ThTl<sub>3</sub> in Pm-3m, #221 was studied in r²SCAN, where its cell volume per atom equals 27.7 A^3/atom.